Calculated properties

HfZrC in C2/m / r²SCAN / K0 135 GPa
Sc3Ru2Ga in P4/mmm / r²SCAN / K0 124 GPa
TaPd7 in Fm-3m / PET-MAD-S 1.6 (machine-learned potential) / K0 183 GPa
Sr2IrAgAl4 in Amm2 / r²SCAN / K0 55 GPa
EuPd2Si2 in I4/mmm / r²SCAN / K0 116 GPa
RbZnP in P63/mmc / PBEsol / K0 40 GPa
ScWN3 in P21/m / r²SCAN / K0 142 GPa
Mg4Ag3 in I4/mmm / r²SCAN / K0 63 GPa
NbVRe2B4 in Amm2 / PET-OMAD-S (machine-learned potential) / K0 287 GPa
Th3B2C3 in P2/m / r²SCAN / K0 126 GPa
ordered Sn0.875Ge0.125O2 in Immm / r²SCAN / K0 210 GPa
La2ZrPd9 in P4/mmm / r²SCAN / K0 135 GPa